With r2SCAN+rVV10, we obtain for NaCl-type gadolinium bismuthide a calculated energy band gap of 0.0 eV.
Calculations on YZnSbO (1 0 0) (P4/nmm) (8.1 Å thin film) with BEEF-vdW yield a calculated energy band gap of 0.3 eV.